Compound, Space group, System, Method, Remark, Result
(116) Pt7SnSi2 surface, #139, -, DFT (r2SCAN), "on (116), next to Pt", energy barrier for H2S dissociation from the molecularly adsorbed state (r²SCAN) 0.01 eV; r²SCAN transition state energy for dissociative chemisorption of H2S -0.979 eV; r2SCAN energy of H2S fragments coadsorbed on neighboring sites -1.65 eV
Sc6Ni5Ru, Cmmm, (010) surface, DFT (r2SCAN), "on (010), S nearest to Ni and Sc, H to Ni", energy barrier for H2S dissociation from the molecularly adsorbed state (r²SCAN) 0.25 eV